* CaMg3Cu2 intermetallic (P6/mmm): r2SCAN width of hyperbolic range 0.00 eV, mean interband ε2 from 800 to 2500 nm 42
* palladium(II) selenite (P21/m), N_O defect, at (0.29, 0.25, 0.94) on a 2e lattice site: r2SCAN+rVV10 with HSE06 band edges unpaired electrons (charge +1) 0.00, unpaired electrons (charge 0) 1, unpaired electrons (charge -1) 0.00
* MgHfIrAl intermetallic (F-43m): r2SCAN mean electronic relative permittivity 16.42, long-wavelength refractive index (mean over directions) 4.052, birefringence (extraordinary less ordinary index) 0.000
* rubidium guanidinate (Pnma), mobile electrons: HSE06 with spin–orbit coupling highest power factor over relaxation time (300 K) 22 ×10¹⁰ W/(m K² s), highest power factor over relaxation time (600 K) 41 ×10¹⁰ W/(m K² s), highest power factor over relaxation time (900 K) 53 ×10¹⁰ W/(m K² s)
* calcium lead phosphide CaPbP2 (I-42d): PBEsol (remark: doubtful: it relaxed to a cell whose proportions differ from the given one's by over 8%) hole mass (harmonic mean over directions) 0.357 m_e
* K4OBrCl (Cmcm): r2SCAN+rVV10 quadrupole coupling size (Br) 19.3 MHz, highest NQR line (Br) 9.71 MHz, field gradient Vzz (Cl) -0.95 ×10²¹ V/m², field gradient's asymmetry (Cl) 0.23, quadrupole coupling size (Cl) 1.88 MHz, highest NQR line (Cl) 0.948 MHz
* Ca2GeP2 (P21/c): r2SCAN shifted to the HSE06 gap refractive index at long wavelengths 3.33, electronic permittivity 11.1, refractive index at 589 nm 3.72, birefringence at long wavelengths 0.185, birefringence at 589 nm 1.666, onset of direct absorption at 1 per μm 1.24 eV
* TeSe3O (P1): HSE06 electronic permittivity 7.94, refractive index 2.82, birefringence 0.597, reflectance below the gap 0.227, electronic polarisability 21.3 Å³ per formula unit
* yttrium platinum germanide YPtGe (Imm2): r2SCAN volume 19.5 Å³ per atom
* RbLuSe2(10-14) (R-3m)/cuprous oxide (110) (Pn-3m) heterointerface: r2SCAN+rVV10 with HSE06 band edges valence offset (film less substrate) -0.397 eV, conduction offset (film less substrate) 0.306 eV
* zincblende manganese monoselenide (F-43m): r2SCAN mean Bader charge (Mn) 1.13 e, mean Bader charge (Se) -1.13 e
* palladium copper germanide Pd6Cu2Ge (C2/m): r2SCAN electrons per atom (filled shells, Ge 4p) 2.7, band centre from the Fermi level (filled shells, Ge 4p) -4.58 eV
* C15 TaBe2: r2SCAN states at the Fermi level 0.41 per eV per atom
* Mg2SeTe (P4/mmm): HISS+SOC calculated smallest direct gap 1.795 eV
* C19H14FN3O3 (P-1): r2SCAN+rVV10 distance to the next valence band 0.01 eV
* magnesium zinc iron oxide Mg14ZnFeO16 (Pmmm): r2SCAN+U rms displacement at 298 K (Mg, a) 0.064 Å, rms displacement at 298 K (Mg, b) 0.065 Å, rms displacement at 298 K (Mg, c) 0.064 Å, rms displacement at 298 K (Zn, a) 0.065 Å, rms displacement at 298 K (Zn, b) 0.062 Å, rms displacement at 298 K (Zn, c) 0.071 Å